First-principles data

| formula | symmetry | method | cell volume (hexagonal axes, Z = 3) [Å³] |
|---|---|---|---|
| La3Fe2Co6Ni | R-3m | r2SCAN | 571.3 |